Ba₄Sr₄Y₄Al₃SiO₁₇N₂F [No. 8] by DFT-r2SCAN -> cell volume 2028 Å³, number of formula units Z 4